| crystal | space group | case | functional | remark | result |
|---|---|---|---|---|---|
| Sr₃ScNb₂O₉ | No. 164 | - | DFT-r2SCAN | - | principal EFG component V_zz at the Sc site -0.27 ×10²¹ V/m²; electric field gradient asymmetry η at the scandium nucleus 0.00; modulus of the scandium nuclear quadrupole coupling e²Qq/h 1.44 MHz; highest nuclear quadrupole resonance frequency of scandium 0.309 MHz; principal EFG component V_zz at the Nb site 0.18 ×10²¹ V/m²; electric field gradient asymmetry η at the niobium nucleus 0.00 |
| Al₆NP₃As₂ | No. 6 | - | GFN1-xTB (tight binding) | without LO-TO splitting | maximum zone-center phonon frequency (no LO-TO splitting) 475 1/cm |
| BaMg₆Ag₄(112̄0) | No. 187 | Mg₂Ag termination above BaMg₂Ag₂ | DFT-r2SCAN | - | outward shift δz of outer Ag atoms with respect to mid-slab -0.16 Å |
| Hf₂N₂Se | No. 194 | electrons | HSE06 with spin–orbit coupling | - | maximum power factor divided by relaxation time at 300 K 5.8 ×10¹⁰ W/(m K² s); maximum power factor divided by relaxation time at 600 K 15 ×10¹⁰ W/(m K² s); maximum power factor divided by relaxation time at 900 K 25 ×10¹⁰ W/(m K² s) |
| NaIO₂F₂(111) | No. 63 | half a plane of NaF₂ termination above O | DFT-r2SCAN | - | scalar surface stress ½ Tr f (positive if tensile) 0.0 N/m |
| MgSeO₄ | No. 63 | - | DFT-r2SCAN | - | rms displacement of O along the a axis at 298 K 0.090 Å; root-mean-square displacement of oxygen atoms along b at 298 K 0.091 Å; √⟨u_c²⟩ of O at 298 K 0.092 Å |
| BaCuSn₂S₄ | No. 63 | - | DFT-r2SCAN | - | formation energy per atom -0.9 eV per atom |
| Cmmm Nb5B6(010) on I4/mcm Ni2B(101) | - | - | r2SCAN+rVV10 | - | W_sep 5.30 J m⁻²; shortest nearest-neighbour distance across the interface 2.26 Å; contact potential -1.00 eV |
| amorphous Si46Al30Y24 oxide | - | - | DFT-r2SCAN | a learned potential made the glass | total dielectric constant (electronic + ionic) 7.93 |
| Ga4GeSb2Te | I-42m | Ge vacancy, in the growth that favours it most | r2SCAN+rVV10 with HSE06 band edges | further charges may be stable | formation energy E_f of the defect with charge -1 for a Fermi level at the top of the valence band 2.30 eV; formation energy E_f of the defect with charge -2 for a Fermi level at the top of the valence band 2.39 eV |
| antifluorite K₂PtCl₆ | No. 225 | V_Pt | r2SCAN+rVV10 with HSE06 band edges | - | (-/2-) level relative to the valence band maximum 2.61 eV; (-/2-) level's depth below the conduction band minimum 0.45 eV |
| Zr₃Se₄(001) | No. 12 | t_film = 11.8 Å | r2SCAN+SOC | doubtful: it includes the strain energy of another functional's geometry | surface energy γ 1.3 J m⁻² |